DFT results

With HSE06 with spin–orbit coupling, we obtain for free holes in Ba2Y2O5 (C2/m) a Seebeck coefficient at 300 K (doping 1e+18 per cm³) of 604 μV/K, a Seebeck coefficient at 300 K (doping 1e+19 per cm³) of 407 μV/K, a Seebeck coefficient at 300 K (doping 1e+20 per cm³) of 216 μV/K and a Seebeck coefficient at 300 K (doping 1e+21 per cm³) of 71 μV/K.